DFT results

| crystal | space group | case | theory | remark | theoretical band gap [eV] |
|---|---|---|---|---|---|
| potassium bismuth oxide (K2Bi2O5) | No. 1 | - | HSE06 | - | 3.10 |
| gadolinium iodide (GdI4) | No. 12 | - | HSE06 | - | 2.67 |
| silver lead cadmium oxide (AgPbCdO4) | No. 74 | - | r²SCAN | - | 0.00 |
| HgSnS | P21/m | - | HSE06 | - | 0.78 |
| MgNbZnIn intermetallic | No. 47 | - | r²SCAN | - | 0.00 |
| BaCaZn2Bi2H2 | Pm | 1 + 1 superlattice | r²SCANh | - | 1.20 |
| TaTiMo2 intermetallic | No. 12 | - | AM05 | - | 0.00 |
| ordered In0.5Ga0.5P0.5Sb0.5 | No. 160 | - | r²SCAN+rVV10 | - | 0.00 |
| Li4Ho3SbSe8 | R-3m | - | r²SCAN | 4f levels left out | 1.87 |
| ordered Cs0.5Rb1.5PtBiSb | No. 38 | 1:1 superlattice | HSE06 | - | 0.97 |
| ordered Cs0.5Rb0.5LiTe | No. 99 | in the CsRbLi2Se2 lattice | SG4 | - | 2.01 |
| iron telluride (Fe3Te4) | No. 121 | - | r²SCAN | - | 0.18 |
| Pd6Zn2Bi intermetallic | No. 12 | - | r²SCAN | - | 0.00 |
| CaGe4O9 | No. 5 | under biaxial strain of +1% in the (010) plane | evGW0@r²SCAN | - | 5.96 |
| SnMoS2Se2 | No. 6 | - | HSE06 | - | 0.00 |
| cobalt palladium phosphide (CoPdP) | No. 129 | - | r²SCAN | - | 0.00 |